DFT results

At the r2SCAN+U level, Li2NpSnCl8 (space group P-1) shows a depth of the other spin channel's band edge below the valence band maximum of 0.12 eV and an absolute difference between majority- and minority-spin CBM energies of 0.71 eV.

According to r2SCAN+U, RbTl₂WF₆ (space group C2/m) has a depth of the other spin channel's band edge below the valence band maximum of 2.76 eV and an absolute difference between majority- and minority-spin CBM energies of 0.07 eV.

At the r2SCAN+U level, Gd₂Cu(SeO₃)₄ (space group P2₁/c) shows a depth of the other spin channel's band edge below the valence band maximum of 0.09 eV and an absolute difference between majority- and minority-spin CBM energies of 1.76 eV.

At the r2SCAN+U level, ZnCoPuO₆ (space group P3̄1c) shows a depth of the other spin channel's band edge below the valence band maximum of 0.02 eV and an absolute difference between majority- and minority-spin CBM energies of 0.32 eV.

At the r2SCAN+rVV10 level, C8H10MnN12 (space group P-1) shows a depth of the other spin channel's band edge below the valence band maximum of 1.21 eV and an absolute difference between majority- and minority-spin CBM energies of 0.16 eV.

According to r2SCAN+rVV10, MnGe₆Se₈ (space group R3̄) has a depth of the other spin channel's band edge below the valence band maximum of 0.09 eV and an absolute difference between majority- and minority-spin CBM energies of 0.95 eV.

At the DFT (r2SCAN) level, Li₂PaMoO₆ (space group P1̄) shows a depth of the other spin channel's band edge below the valence band maximum of 2.41 eV and an absolute difference between majority- and minority-spin CBM energies of 0.34 eV.

According to r2SCAN+U, NaInWF6 (space group P-31c) has a depth of the other spin channel's band edge below the valence band maximum of 1.12 eV and an absolute difference between majority- and minority-spin CBM energies of 0.92 eV.

At the r2SCAN+U level, NaSr₂CrF₈ (space group P2₁/c) shows a depth of the other spin channel's band edge below the valence band maximum of 1.92 eV and an absolute difference between majority- and minority-spin CBM energies of 0.86 eV.

According to r2SCAN+U+rVV10, NaLiCoCl₄ (space group C2) has a depth of the other spin channel's band edge below the valence band maximum of 0.05 eV and an absolute difference between majority- and minority-spin CBM energies of 1.73 eV.

At the r2SCAN+rVV10 level, C₂₀H₁₄CuO₁₀ (space group P1̄) shows a depth of the other spin channel's band edge below the valence band maximum of 0.45 eV and an absolute difference between majority- and minority-spin CBM energies of 0.42 eV.

At the r2SCAN+rVV10 level, PuP₂O₆F₂ (space group C2/m) shows a depth of the other spin channel's band edge below the valence band maximum of 0.90 eV and an absolute difference between majority- and minority-spin CBM energies of 0.97 eV.

At the r2SCAN+rVV10 level, EuICl (space group Pnma) shows a depth of the other spin channel's band edge below the valence band maximum of 2.64 eV and an absolute difference between majority- and minority-spin CBM energies of 0.41 eV.

According to r2SCAN+U, CdVO₃ (space group Pnma) has a depth of the other spin channel's band edge below the valence band maximum of 1.59 eV and an absolute difference between majority- and minority-spin CBM energies of 0.53 eV.

According to r2SCAN+rVV10, Na3CmI6 (space group C2) has a depth of the other spin channel's band edge below the valence band maximum of 0.22 eV and an absolute difference between majority- and minority-spin CBM energies of 0.77 eV.